Computed values

[mBEEF] BaAu2Ge2 (I4/mmm): unit-cell volume (10 atoms) = 225.7 Å³, volume per atom = 22.57 Å³
[SevenNet-l3i5 (machine-learned potential)] Fe3PtPdNi7 (Pmmm): unit-cell volume = 142.7 Å³, number of formula units Z = 1
[DFT (PBE)] Nb4TiN5 (I4/mmm): unit-cell volume = 211.8 Å³, number of formula units Z = 2
[DFT (PBEsol)] LiNbO3-type MgTiO3 (R3c): unit-cell volume (hexagonal axes, 30 atoms) = 304.7 Å³